| formula | space group | functional | unit cell volume (11 atoms) [Å³] |
|---|---|---|---|
| Ba3Mg2Cu2Sb4 | P-3m1 | DFT-r2SCAN | 337.0 |